DFT results

DFT (r2SCAN) gives monoclinic Cu2ZnSiTeS3 (Cm) (600 K) a 50% thermal conductivity accumulation frequency of 36 cm-1 and a 90% thermal conductivity accumulation frequency of 60 cm-1.